{"compound": "ordered Cs1.5Rb0.5CuP", "space_group": "Pm", "method": "PBEsol+U", "volume of the conventional unit cell (8 atoms) [Å³]": 245.0}
{"compound": "Cs2ZnSn3Se8", "space_group": "P212121", "method": "HSE06", "remark": "it relaxed far from the starting structure", "unit cell volume (56 atoms) [Å³]": 2032}
{"compound": "Mg2LiSc3In2", "space_group": "P-4m2", "method": "MACE-MPA-0 (machine-learned potential)", "cell volume (8 atoms) [Å³]": 176.5, "volume per atom [Å³]": 22.06}
{"compound": "MnPtGa", "space_group": "P63/mmc", "method": "PET-OMat-S (machine-learned potential)", "unit-cell volume (6 atoms) [Å³]": 90.50}
{"compound": "TiNb2Si6", "space_group": "C222", "method": "PBEsol", "volume of the unit cell [Å³]": 255.6, "number of formula units Z": 2}
{"compound": "HfTi3Al2C2", "space_group": "P3m1", "method": "PBEsol", "unit cell volume [Å³]": 114.6, "number of formula units Z": 1, "volume per atom [Å³]": 14.32}
{"compound": "Tb2Al", "space_group": "Pnma", "method": "r2SCAN", "unit cell volume [Å³]": 318.4, "number of formula units Z": 4}
{"compound": "NbNi4Al", "space_group": "F-43m", "method": "HSE06", "cell volume [Å³]": 291.2, "number of atoms in the cell": 24}
{"compound": "Cs3TlCe2Se6", "space_group": "C2/m", "method": "r2SCAN+rVV10", "unit cell volume [Å³]": 830.2, "number of formula units Z": 2}
{"compound": "Ge9Si", "space_group": "R3m", "method": "PET-MAD-S 1.6 (machine-learned potential)", "cell volume V (hexagonal axes) [Å³]": 679.2, "number of atoms in the cell": 30, "volume per atom [Å³]": 22.64}
{"compound": "LaFe2P4", "space_group": "I4/mmm", "method": "r2SCAN", "unit cell volume [Å³]": 229.0, "number of atoms in the cell": 14, "volume per atom [Å³]": 16.36}
{"compound": "Pt3Si", "space_group": "Pm-3m", "method": "rev-vdW-DF2", "unit cell volume (Z = 1) [Å³]": 59.20}
{"compound": "HfSiC2", "space_group": "R3m", "method": "SevenNet-l3i5+D3(BJ) (machine-learned potential)", "volume of the unit cell (hexagonal axes, Z = 12) [Å³]": 626.6}
{"compound": "NaSrCoF6", "space_group": "P1", "method": "PBE+U", "volume of the conventional unit cell (18 atoms) [Å³]": 274.3}
{"compound": "BaMg9Ga3", "space_group": "C2/m", "method": "r2SCAN", "volume of the unit cell [Å³]": 587.1, "number of formula units Z": 2}
{"compound": "α-Na2CO3", "method": "r2SCAN", "unit cell volume (12 atoms) [Å³]": 144.5}
{"compound": "Sc2RuIn", "space_group": "P4/mmm", "method": "PBEsol", "volume of the unit cell [Å³]": 75.30, "number of atoms in the cell": 4, "volume per atom [Å³]": 18.82}
{"compound": "Li2BeSnTe4", "space_group": "Pc", "method": "r2SCAN+rVV10", "volume of the conventional unit cell [Å³]": 468.8, "number of atoms in the cell": 16}
{"compound": "In6PSb5", "space_group": "P-3m1", "method": "PBE", "unit-cell volume (12 atoms) [Å³]": 332.3, "volume per atom [Å³]": 27.69}
{"compound": "Ti3TaO2", "space_group": "Cmcm", "method": "r2SCAN", "unit-cell volume [Å³]": 298.1, "number of atoms in the cell": 24, "volume per atom [Å³]": 12.42}
{"compound": "cubic inverse perovskite Ca3GeO", "method": "PBEsol", "cell volume [Å³]": 102.3, "number of atoms in the cell": 5}
{"compound": "LiLaScCd", "space_group": "F-43m", "method": "LDA", "unit cell volume [Å³]": 382.4, "number of atoms in the cell": 16}
{"compound": "Th2TcAuSnTe", "space_group": "R3m", "method": "r2SCAN", "cell volume V (hexagonal axes) [Å³]": 476.6, "number of formula units Z": 3, "volume per atom [Å³]": 26.48}
{"compound": "Zn4S3O", "space_group": "Pm-3m", "method": "PBEsol", "cell volume V (8 atoms) [Å³]": 114.7, "volume per atom [Å³]": 14.34}